With HSE06, we obtain for Mg3N2 (P63/mmc, No. 194) a volume of the unit cell of 124.6 Å³, a number of formula units Z of 2 and a volume per atom of 12.46 Å³.
Calculations on TaCuAl (Cmmm, No. 65) with MACE-MPA-0 (machine-learned potential) yield a volume of the unit cell of 179.5 Å³, a number of atoms in the cell of 12 and a volume per atom of 14.96 Å³.
Calculations on CaPb2Zr3O9 (Amm2) with PBE yield a volume of the unit cell of 447.8 Å³ and a number of formula units Z of 2.
With PBE, we obtain for MgZnSe2 (R3m, No. 160) a volume of the unit cell (hexagonal axes) of 302.9 Å³, a number of formula units Z of 3 and a volume per atom of 25.24 Å³.
Calculations on PtMo2Te3Se3 (R3) with rev-vdW-DF2 yield a volume of the unit cell (hexagonal axes) of 631.3 Å³, a number of atoms in the cell of 27 and a volume per atom of 23.38 Å³.
With r²SCAN, we obtain for La8PtGe5 (I-4, No. 82) a volume of the unit cell (Z = 2) of 819.0 Å³.
Calculations on HgPd2Se3 (P-3m1) with r²SCAN yield a volume of the unit cell (Z = 2) of 254.3 Å³.
With r²SCAN, we obtain for FeIr3 (Pmmm, No. 47) a volume of the unit cell (4 atoms) of 55.04 Å³.
With r²SCAN, we obtain for LaAgSi (Cmcm, No. 63) a volume of the unit cell (Z = 4) of 284.0 Å³ and a volume per atom of 23.67 Å³.
With PBEsol, we obtain for MgCd2ZnO4 (R3m, No. 160) a volume of the unit cell (hexagonal axes) of 332.8 Å³, a number of formula units Z of 3 and a volume per atom of 13.87 Å³.
Calculations on Li5NCl2 (R-3m, No. 166) with PBEsol yield a volume of the unit cell (hexagonal axes, Z = 3) of 319.2 Å³ and a volume per atom of 13.30 Å³.
Calculations on ZnIn2Ga3 (Cm, No. 8) with r²SCAN yield a volume of the unit cell of 244.8 Å³, a number of atoms in the cell of 12 and a volume per atom of 20.40 Å³.
Calculations on Cs4KRb3Hg4Te4 (P222, No. 16) with HSE06 yield a volume of the unit cell of 696.6 Å³ and a number of atoms in the cell of 16.
With PBEsol, we obtain for CsRb3Pd2H8 (P-4, No. 81) a volume of the unit cell of 294.6 Å³, a number of atoms in the cell of 14 and a volume per atom of 21.04 Å³.
With r2SCAN+rVV10, we obtain for Nb2MoSe2S4 (Cm) a volume of the unit cell of 360.0 Å³ and a number of formula units Z of 2.
With r2SCAN+D3(BJ)-ATM, we obtain for Cs2Na3LiF6 (C2, No. 5) a volume of the unit cell (24 atoms) of 384.9 Å³.
Calculations on Mg2SnP2 (P-4m2, No. 115) with r²SCAN yield a volume of the unit cell of 105.3 Å³, a number of atoms in the cell of 5 and a volume per atom of 21.07 Å³.
Calculations on HfVMo (Imma, No. 74) with PBE yield a volume of the unit cell (12 atoms) of 205.9 Å³.
Calculations on Mg2Al7 (P-31m) with r²SCAN yield a volume of the unit cell of 155.5 Å³ and a number of atoms in the cell of 9.
Calculations on HfTi2Pb2C2 (R-3m, No. 166) with r²SCAN yield a volume of the unit cell (hexagonal axes) of 367.9 Å³ and a number of formula units Z of 3.
With MS-PBEl, we obtain for Sc2SnN (R-3m, No. 166) a volume of the unit cell (hexagonal axes) of 206.5 Å³ and a number of atoms in the cell of 12.
Calculations on Ti4AuSiN2 (P-6m2, No. 187) with r2SCAN+SOC yield a volume of the unit cell (Z = 1) of 102.2 Å³.
With r2SCAN+U, we obtain for Li2CrMoO4 (Imma, No. 74) a volume of the unit cell of 304.0 Å³ and a number of formula units Z of 4.
Calculations on WFe3 (Cmcm, No. 63) with EAM (force field) yield a volume of the unit cell (Z = 4) of 199.5 Å³.
With r²SCAN, we obtain for BaLaSn (I4/mmm, No. 139) a volume of the unit cell of 484.9 Å³, a number of atoms in the cell of 12 and a volume per atom of 40.41 Å³.
Calculations on GaAlNAs (P3m1, No. 156) with r2SCAN+D3(BJ)-ATM yield a volume of the unit cell (Z = 1) of 65.45 Å³.
Calculations on LaYAl2Se6 (R32, No. 155) with vdW-DF-cx yield a volume of the unit cell (hexagonal axes) of 698.4 Å³, a number of atoms in the cell of 30 and a volume per atom of 23.28 Å³.
With PET-OMat-S (machine-learned potential), we obtain for Cs2NiF5 (P4/mmm, No. 123) a volume of the unit cell of 174.4 Å³ and a number of atoms in the cell of 8.
With r²SCAN, we obtain for Li2(BF4)F (I41/amd, No. 141) a volume of the unit cell (Z = 4) of 316.5 Å³.
With MACE-MPA-0 (machine-learned potential), we obtain for CdInGaSe4 (P222, No. 16) a volume of the unit cell of 203.6 Å³ and a number of atoms in the cell of 7.
With SevenNet-0 (machine-learned potential), we obtain for ReRu2Sb (I4/mmm, No. 139) a volume of the unit cell (Z = 2) of 128.2 Å³.
With HSE06, we obtain for CsKCd2SbAs (P1, No. 1) a volume of the unit cell of 795.9 Å³ and a number of formula units Z of 4.